DFT results

Compound & Space group & Theory & Result \\
\hline
BaS2 & I4/mcm & r²SCAN+rVV10 & square root of the c-axis mean-square displacement (MSD) of Ba at 298 K 0.099 angstrom; root-mean-square displacement of barium perpendicular to the c axis at 298 K 0.110 angstrom; square root of the c-axis mean-square displacement (MSD) of S at 298 K 0.118 angstrom; root-mean-square displacement of sulfur perpendicular to the c axis at 298 K 0.116 angstrom \\
K2AuP & Cmcm & r²SCAN+rVV10 & r.m.s. amplitude of vibration of potassium parallel to the a axis at 298 K 0.168 angstrom; √⟨u_b²⟩ of K at 298 K 0.147 angstrom; square root of the c-axis mean-square displacement (MSD) of K at 298 K 0.173 angstrom; r.m.s. amplitude of vibration of gold parallel to the a axis at 298 K 0.162 angstrom; √⟨u_b²⟩ of Au at 298 K 0.120 angstrom; square root of the c-axis mean-square displacement (MSD) of Au at 298 K 0.125 angstrom \\
Ho1 Li1 O12 P4 & C2/c, No. 15 & r2SCAN meta-GGA & r.m.s. amplitude of vibration of lithium parallel to the a axis at 298 K 0.119 angstrom; √⟨u_b²⟩ of Li at 298 K 0.102 angstrom; square root of the c-axis mean-square displacement (MSD) of Li at 298 K 0.116 angstrom; r.m.s. amplitude of vibration of holmium parallel to the a axis at 298 K 0.074 angstrom; √⟨u_b²⟩ of Ho at 298 K 0.074 angstrom; square root of the c-axis mean-square displacement (MSD) of Ho at 298 K 0.073 angstrom \\
BiCoIrO6 & P42nm & r²SCAN+U & square root of the c-axis mean-square displacement (MSD) of O at 298 K 0.068 angstrom; root-mean-square displacement of oxygen perpendicular to the c axis at 298 K 0.088 angstrom \\